Calculated properties

NaIO2F2 (Cmcm) by r2SCAN+rVV10 → magnetic moment 0.00 μB/formula unit